compound	symmetry	theory	result
orthorhombic Cs5NiO4	#61	r2SCAN+U	unit cell volume (80 atoms) 2204 Å³
Ni8AgAu	P2/m	EAM (force field)	unit cell volume (10 atoms) 123.9 Å³
cubic TiPdCu4	#216	r2SCAN	conventional cell volume 305.3 Å³; number of atoms in the cell 24
tetragonal Hf2GaBi3	#115	MS-B86bl	unit-cell volume 142.6 Å³; number of atoms in the cell 6